Computed values

We ran DFT (r2SCAN) on CeAuSiH (P-3m1) and found that its density of states at the Fermi energy is 0.30 per eV per atom.
We ran DFT (r2SCAN) on Y4PtS3 (Cmmm) and found that its density of states at the Fermi energy is 0.45 per eV per atom.